Computed values

| Formula | Space group | Case | observed | Method | Result |
|---|---|---|---|---|---|
| CuFeSb | P4/nmm | - | - | PBEsol+DMFT | electronic heat capacity coefficient γ 57.87 mJ/(mol K²) |
| Ni2AgCuIn2 | P3m1 | - | - | PBEsol+DMFT | electronic heat capacity coefficient γ 7.806 mJ/(mol K²) |
| Ag2Ga2Sn | C2/m | - | - | r²SCAN | energy above hull 129 meV/atom; cohesive energy 2.81 eV/atom; states at Fermi level 0.30 per eV per atom; unenhanced Sommerfeld coefficient 3.50 mJ/(mol K²); density 8.07 g/cm³; formation energy with spin-orbit coupling 0.123 eV/atom |
| La6Mg23 | Fm-3m | - | - | r²SCAN | energy above hull 22 meV/atom; cohesive energy 2.28 eV/atom; states at Fermi level 0.74 per eV per atom; unenhanced Sommerfeld coefficient 50.8 mJ/(mol K²); density 2.98 g/cm³ |
| Y3Ru2Ga4 | C2/m | - | - | r²SCAN | energy above hull 55 meV/atom; cohesive energy 4.66 eV/atom; states at Fermi level 0.44 per eV per atom; unenhanced Sommerfeld coefficient 9.27 mJ/(mol K²); density 6.93 g/cm³ |
| LuAg2 | I4/mmm | - | - | r²SCAN | energy above hull 0.0 meV/atom; cohesive energy 3.67 eV/atom; states at Fermi level 0.32 per eV per atom; unenhanced Sommerfeld coefficient 2.28 mJ/(mol K²); density 10.78 g/cm³ |
| (110) CrFe2Al surface | P4/mmm | 7.8 Å slab | - | PBEsol+DMFT | electronic heat capacity coefficient γ 14.396 mJ/(mol K²) |
| (11-20) Co2AgAl surface | P-6m2 | 5.3 Å slab | - | PBEsol+DMFT | electronic heat capacity coefficient γ 110.20 mJ/(mol K²) |
| Sc4PdPt3 | R-3m | - | - | PBEsol+DMFT | electronic heat capacity coefficient γ 11.376 mJ/(mol K²) |
| Ti2FeNiRh2Al2 | P-4m2 | - | - | r²SCAN | energy above hull 13 meV/atom; cohesive energy 5.37 eV/atom; states at Fermi level 0.47 per eV per atom; unenhanced Sommerfeld coefficient 8.88 mJ/(mol K²); density 7.35 g/cm³ |
| Zr4Rh | Cc | - | - | r²SCAN | energy above hull 93 meV/atom; cohesive energy 5.90 eV/atom; states at Fermi level 0.91 per eV per atom; unenhanced Sommerfeld coefficient 10.70 mJ/(mol K²); density 7.39 g/cm³ |
| alpha-NiMoO4 | C2/m | - | standard entropy = 29.5 cal/(mol K) (298 K) | r2SCAN+U | vibrational entropy (50 K) 5.4 J/(mol K); vibrational entropy (100 K) 24.0 J/(mol K); vibrational entropy (200 K) 70.8 J/(mol K); vibrational entropy (298 K) 110.4 J/(mol K); vibrational entropy (600 K) 198.0 J/(mol K); vibrational entropy (1000 K) 270.0 J/(mol K) |
| InBi | F-43m | - | InBi (B10 tetragonal, P4/nmm): linear thermal expansion coefficient = -85 10⁻⁶/K (along c, 298 K), Grüneisen parameter = 0.6 (298 K, approximate value) | PET-OMAD-S (machine-learned potential) | mean linear thermal expansion coefficient at 300 K 7.075 10⁻⁶/K; mean Grüneisen parameter at 300 K 0.696; heat capacity at constant pressure at 300 K 49.12 J/(mol K); entropy at 298.15 K 103.10 J/(mol K) |
| Ta3B2 | P4/mbm | - | - | PBEsol, harmonic, at constant volume | harmonic heat capacity at 298 K by PBEsol 100.0 J/(mol K) |
| ZrPdSi | Pnma | - | - | PBEsol+DMFT | electronic heat capacity coefficient γ 0.504 mJ/(mol K²) |
| TiRuIrIn | F-43m | - | - | r²SCAN | energy above hull 0.0 meV/atom; cohesive energy 5.75 eV/atom; states at Fermi level 0.06 per eV per atom; unenhanced Sommerfeld coefficient 0.60 mJ/(mol K²); density 12.23 g/cm³; formation energy with spin-orbit coupling -0.619 eV/atom |